S1 Sc1 Te1 (space group Cmcm, No. 63) was studied in r²SCAN+rVV10, where its volume of the conventional unit cell (Z = 4) equals 299.2 Å³ and its volume per atom equals 24.93 Å³.

Ba1 H12 Pt3 Sr2 (space group C2/c, No. 15) was studied in r²SCAN+rVV10, where its volume of the unit cell (72 atoms) equals 907.9 Å³.